Simulation summary

Crystal & Symmetry & Method & Remark & Magnetic moment [μB per formula unit] \\
\hline
ZrWTc2 & Fm-3m, No. 225 & r²SCAN & - & 0.00 \\
MnAl2SnO6 & R3 & vdW-DF-cx & another spin order may be lower & 5.0 \\
FeCo6Ga5 & P-3m1, No. 164 & r²SCAN & the magnetic order is undecided & 0.00 \\
HfZr3Co4Ni4In4 & P-43m, No. 215 & r²SCAN & another spin order may be lower & 7.91 \\
Cs2SnTeS2 & C2/m & r²SCAN+rVV10 & - & 0.00 \\
HfCo2Ga & P42/mmc, No. 131 & SCAN+rVV10 & another spin order may be lower & 1.31 \\
LiNi2Be & Fm-3m, No. 225 & GGA-PBEsol & - & 0.00 \\
Sn3Se2S2 & C2/m, No. 12 & optB86b-vdW & - & 0.00 \\
LiTl2CoF6 & C2/c & r²SCAN & - & 0.00 \\
antiperovskite Mn3SnN & Pm-3m, No. 221 & r²SCAN & the magnetic order is undecided & 0.00 \\
TlCuScF6 & C2, No. 5 & r²SCAN+U & - & 1.00 \\
MnFeAgGe & F-43m, No. 216 & GGA-PBEsol & another spin order may be lower & 5.19 \\